Rb2Sb2OF10 [P21/c] was studied in DFT-r2SCAN, where its mean atoms-in-molecules (AIM) basin volume for Rb equals 26.2 Å³, its mean atoms-in-molecules (AIM) basin volume for Sb equals 8.3 Å³, its mean atoms-in-molecules (AIM) basin volume for O equals 16.4 Å³ and its mean atoms-in-molecules (AIM) basin volume for F equals 16.2 Å³. A neutral S vacancy in AgMg2GaS4 [I-42m] (S-rich) was studied in DFT-r2SCAN, where its unrelaxed defect formation energy equals 4.29 eV and its change in net magnetic moment equals 0.0 Bohr magnetons. La4PtAl [P21/m] was studied in DFT-r2SCAN, where its imaginary part of the dielectric constant due to interband transitions at 3 eV equals 8.7 and its imaginary part of the dielectric constant due to interband transitions at 5 eV equals 6.6. CsMnI3 [P63/mmc] was studied in r2SCAN+U+rVV10, where its band gap pressure coefficient equals -130 meV/GPa, its theoretical band-gap deformation potential dE_g/d ln V equals 2.04 eV, its theoretical slope of the minimum direct gap vs. ln(V/V0) equals 1.85 eV, its d(log moment)/d(log volume) equals 0.06 and its bulk modulus (K) equals 15.6 GPa. Within r2SCAN+rVV10, As2TeSe6 [C2/m] is found to have a N(EF) with SOC of 0.43 per eV per atom. amorphous Ti30Cu20Ni20Nb15Zr15 was studied in DFT-r2SCAN (remark: a learned potential made the glass; this method failed its lab check), where its thermal conductivity at 100 K equals 2.00 W/m-K, its thermal conductivity at 150 K equals 2.81 W/m-K, its thermal conductivity at 200 K equals 3.56 W/m-K, its thermal conductivity at 250 K equals 4.30 W/m-K, its thermal conductivity at 400 K equals 6.50 W/m-K and its thermal conductivity at 500 K equals 7.99 W/m-K. Hf3P4 [R-3m] (on the lattice of Th3P4) was studied in DFT-PBEsol, where its lowest zone-center optical phonon frequency (negative if imaginary) equals -152.9 cm-1. C16H14N4O2 [P-1] was studied in r2SCAN+rVV10, where its heat of formation equals -0.06 eV/atom. A (010)-oriented surface of Ba4InO (barium indium oxide) [Cmcm] (a half layer of Ba termination above Ba) was studied in r2SCAN+rVV10, where its average surface stress (fxx + fyy)/2 (positive in tension) equals 0.5 N/m. Within r2SCAN+rVV10, Sb2AsSe2 [C2/m] (at a temperature of 300 K) is found to have a median mean free path of heat carriers of 23 nm, a median heat-carrier speed of 1.7 km/s and a median lifetime of heat-carrying phonons of 14 ps. intermetallic MnRh4 [I4/m] was studied in DFT-r2SCAN, where its heat of formation equals -0.17 eV/atom. Within DFT-r2SCAN, LaYMo2N6 (lanthanum yttrium molybdenum nitride) [P21/m] is found to have a V/N of 15.5 Å^3/atom.